Simulation summary

r²SCAN+rVV10 predicts that BiIn2GaSe6 (C2/c, #15) has a bismuth 6s occupation number per atom of 2.0, an occupied Bi 6s band centre relative to the VBM of -9.98 eV, a bismuth 6p occupation number per atom of 2.2, an indium 5s occupation number per atom of 1.0, an occupied In 5s band centre relative to the VBM of -5.91 eV and an indium 5p occupation number per atom of 1.6. r²SCAN+U gives Fe3Cr2Si3O12 (Cc) a formation energy per atom of -2.4 eV/atom. r²SCAN+rVV10 gives ZnIn6Sb2 (P-62m) an interband contribution to ε_2 at 3 eV of 12 and an interband contribution to ε_2 at 5 eV of 2.5. DFT-r2SCAN gives Ga4NPAs2(100) surface (I-42m, #121) (5.3 Å thick) a mean nearest-neighbor separation of 2.143 angstrom, a distance between the top and bottom atomic planes of the slab of 4.806 angstrom and a minimum interatomic distance of 1.945 angstrom. r²SCAN with HSE06 band edges predicts that a substitutional S impurity at the N site (SN) in cubic GaN (in the growth limit that most favours this defect) (remark: further charges may be stable) has a ΔE_f(q = 0) with the Fermi energy at the VBM of 2.57 eV. DFT-r2SCAN gives Ba5Sr2Ca4 (C2/m, #12) a crystal binding energy relative to isolated atoms of 1.94 eV/atom and a calculated density of 2.73 g/cm^3. vdW-DF-cx predicts that Mo3WTe8 (Imm2, #44) (remark: doubtful: it includes the strain energy of another functional's geometry) has a formation energy per atom of -0.2 eV/atom. r²SCAN+rVV10 predicts that Ba2PdSe (Cmcm) has an elastic constant C11 of 66.3 GPa, an elastic constant C12 of 14.7 GPa, an elastic constant C13 of 33.6 GPa, an elastic constant C22 of 54.8 GPa, an elastic constant C23 of 19.8 GPa and an elastic constant C33 of 63.2 GPa. DFT-PBEsol gives VRuIrGa (F-43m, #216) (at 3 GPa) a lowest zone-centre optic mode frequency (negative when imaginary) of 183.0 cm⁻¹. DFT-r2SCAN predicts that wurtzstannite Cu2MnGeSe4 has an rms displacement u_rms of Ge along [100] at T = 298 K of 0.099 angstrom, a √⟨u_b²⟩ of Ge at 298 K of 0.098 angstrom, an rms displacement of Ge along c at 298 K of 0.095 angstrom, an rms displacement u_rms of Se along [100] at T = 298 K of 0.107 angstrom, a √⟨u_b²⟩ of Se at 298 K of 0.107 angstrom and an rms displacement of Se along c at 298 K of 0.102 angstrom. PET-MAD-S 1.6+D3(BJ) (machine-learned potential) predicts that 3R-MoSe2 (R3m) (+1.5% uniaxial strain along [1-100], other dimensions held) has a lowest zone-centre optic mode frequency (negative when imaginary) of 156.8 cm⁻¹. r²SCAN+rVV10 shifted to the HSE06 gap predicts that Cs2Na2ZnAs2 (R-3m, #166) has an ordinary refractive index at 589 nm of 2.78 and a refractive index for 589 nm light polarised parallel to the c-axis of 3.46. DFT-r2SCAN gives Na2Cr2O7 (P-1) an electron effective mass for density of states calculations of 7.8 m_0, a CB effective density of states at 300 K of 5.4e+20 cm⁻³, an energy of the next conduction band above the lowest one of 0.02 eV, a m_h of 16 m_0, a hole density-of-states effective mass of 11 m_0 and an effective density of states in the valence band at 300 K of 9e+20 cm⁻³. MACE-MPA-0 (machine-learned potential) predicts that a substitutional Pd impurity at the Ag site (PdAg) (next to 5 Ag and 7 Pt) in Pt7Ag5 (P2/m, #10) (1 out of 10) has a ΔE_sub of -0.1 eV. DFT-r2SCAN predicts that Hf4Se (I-42d, #122) has a visible light transmittance of a film 10 nm thick of 20 %, a quasi-static Q_LSPR (−ε_1/ε_2) at 633 nm of 0.00, a R(633 nm) of 55 %, an absolute reflectance anisotropy between polarizations at 633 nm of 4 points, a mean imaginary relative permittivity ε″ due to interband transitions in the 800–2500 nm range of 36.9 and a volume-normalized absorption cross-section of a small spherical particle in water, averaged over λ = 700–1350 nm of 4.0 μm² per μm³. DFT-r2SCAN gives a substitutional C impurity at the O site (CO) in a-SrTiO3 (mean of the individual site values) (remark: the same calculation in HSE06 failed its lab check; a learned potential made the glass) a trap level E_t − E_v (2+/+) of 2.13 eV, a trap level E_t − E_v (+/0) of 2.50 eV, a trap level E_t − E_v (0/-) of 2.72 eV, a trap level E_t − E_v (-/2-) of 2.60 eV, a trap level E_t − E_v (+/-) of 2.61 eV and a trap level E_t − E_v (0/2-) of 2.66 eV. r²SCAN+rVV10 gives CaGaSb (Cmcm, #63) an absolute value of eQV_zz/h at the gallium nucleus of 28.2 MHz, a highest pure quadrupole resonance frequency of gallium of 15.7 MHz, a main component V_zz of the EFG tensor at Sb of -19.4 ×10²¹ V/m², an EFG asymmetry (Sb) of 0.30, an absolute value of eQV_zz/h at the antimony nucleus of 255 MHz and a highest pure quadrupole resonance frequency of antimony of 75.1 MHz. DFT-r2SCAN gives Ni3Si (Pm-3m, #221) a volume per atom of 10 Å³ per atom. DFT-HSE06 gives K3HTe (Pm-3m, #221) a calculated E_g of 3.9 eV. BLYP gives La3HfSc2Ga6 (Cmmm, #65) a N(E) within ~0.4 eV of E_F of 0.710 states/eV per atom. SCAN predicts that NbZr3Ga2 (Fmm2, #42) (remark: doubtful: the average over energy may be far from the value at the Fermi level itself, and can even change the other way) has a N(E) within ~0.2 eV of E_F of 0.720 states/eV per atom. r²SCAN+rVV10 gives Ca7PoBr12 (R-3) a formation energy per atom of -2.2 eV/atom. r²SCAN + spin-orbit coupling gives Ca2Ag3F7 (Cmc21, #36) a valence-band spin splitting of 9 meV, a k-linear spin-splitting coefficient of the valence band of 0.06 eV Å and a conduction-electron spin splitting of 0.00 meV. r²SCAN+rVV10 predicts that La3BiSe6 (Cmc21, #36) has a main component V_zz of the EFG tensor at Bi of 7.11 ×10²¹ V/m², an EFG asymmetry (Bi) of 0.58, an absolute value of eQV_zz/h at the bismuth nucleus of 72.5 MHz and a highest pure quadrupole resonance frequency of bismuth of 11.7 MHz. DFT-HSE06 predicts that CsCaVS4 (P21/m, #11) has a calculated E_g of 2.4 eV. DFT-HSE06 gives Rh2B (P42/mnm, #136) a highest magnetic moment on any atom of 0.45 μ_B and a net magnetization of 0.30 T. DFT-r2SCAN gives BaIn4O7 (Pmmn, #59) a formation energy per atom of -2.0 eV/atom. DFT-r2SCAN gives Hf2N2Te (Immm) an E above hull of 0.0 meV per atom, a crystal binding energy relative to isolated atoms of 6.56 eV/atom, a calculated density of 8.90 g/cm^3 and a formation energy E_f calculated with spin–orbit coupling (SOC) of -1.638 eV/atom. DFT-r2SCAN gives Cr2OSe (P21/m, #11) a magnetic moment of 0.0 μB per atom. r²SCAN+rVV10 with HSE06 band edges gives a Mg-on-Cd antisite defect (MgCd) in MgCdTe2 (Pmn21, #31) (in the growth limit that most favours this defect) a ΔH_f (E_F = E_VBM + E_g/2) of -0.01 eV. r²SCAN+rVV10 gives Y5SbTe4 (I4/mmm, #139) a formation energy per atom of -1.5 eV/atom. DFT-r2SCAN predicts that double perovskite Ca3WO6 has a Fröhlich coupling constant α for electrons of 3.36, an electron polaron binding energy of 240 meV, a hole Fröhlich coupling constant of 7.13 and a mean energy of the longitudinal polar phonons of 68 meV.